Within r2SCAN+U shifted to the HSE06 gap, FeMg3Mo4O24Sr8 (No. 12) is found to have a refractive index at 589 nm normal to the bc plane of 2.13, a refractive index along the b axis at 589 nm of 2.14 and a refractive index at 589 nm for light polarized along c of 2.38.

Within r2SCAN+rVV10 shifted to the HSE06 gap, C14H13NO7 (No. 4) is found to have a refractive index at 589 nm at 40° to the c axis of 1.61, a refractive index along the b axis at 589 nm of 2.00 and an index of refraction at 28° to the a-axis for a wavelength of 589 nm of 2.02.

Within r2SCAN+rVV10 shifted to the HSE06 gap, C10H7F3N2O2 (No. 4) is found to have a n(589 nm) nearly ⊥ bc of 1.51, a refractive index at 589 nm at 4° to the c axis of 1.68 and a refractive index along the b axis at 589 nm of 1.81.

Ba3WP4 (Pbca) was studied in r2SCAN+rVV10 shifted to the HSE06 gap, where its refractive index at 589 nm for light polarized along a equals 3.77, its refractive index along the b axis at 589 nm equals 3.51 and its refractive index at 589 nm for light polarized along c equals 3.26.

Within r2SCAN shifted to the HSE06 gap, Bi2IO4Sc (No. 123) is found to have an index of refraction at 589 nm for light polarized perpendicular to the c-axis of 2.62 and a refractive index at 589 nm for light polarized along c of 2.60.

La3O8Re (No. 63) was studied in r2SCAN shifted to the HSE06 gap, where its refractive index at 589 nm for light polarized along a equals 2.43, its refractive index along the b axis at 589 nm equals 2.38 and its refractive index at 589 nm for light polarized along c equals 2.41.

Bi3CaO13P3 (No. 11) was studied in r2SCAN shifted to the HSE06 gap, where its index of refraction at 13° to the a-axis for a wavelength of 589 nm equals 1.91, its refractive index at 589 nm at 21° to the c axis equals 1.96 and its refractive index along the b axis at 589 nm equals 1.98.

Within r2SCAN+rVV10 shifted to the HSE06 gap, Br6TaTe2 (No. 2) is found to have a refractive index at 589 nm at 38° to the c axis of 2.44, an index of refraction at 589 nm along a principal axis tilted 8° from b of 2.66 and an index of refraction at 44° to the a-axis for a wavelength of 589 nm of 2.97.

Within r2SCAN shifted to the HSE06 gap + SOC, Bi2WO6 (P42/mnm) is found to have an index of refraction at 589 nm for light polarized perpendicular to the c-axis of 2.86 and a refractive index at 589 nm for light polarized along c of 3.44.

InKS4Si (No. 63) was studied in r2SCAN+rVV10 shifted to the HSE06 gap, where its refractive index at 589 nm for light polarized along a equals 2.01, its refractive index along the b axis at 589 nm equals 2.17 and its refractive index at 589 nm for light polarized along c equals 2.20.

Within r2SCAN+rVV10 shifted to the HSE06 gap, As2BK2Na (No. 12) is found to have a refractive index along the b axis at 589 nm of 2.13, an index of refraction at 589 nm for light polarized perpendicular to the ab-plane of 2.69 and a refractive index at 589 nm for light polarized along a of 2.94.

Within r2SCAN shifted to the HSE06 gap, SrAg2O2 (I41/amd) is found to have an index of refraction at 589 nm for light polarized perpendicular to the c-axis of 2.41 and a refractive index at 589 nm for light polarized along c of 2.34.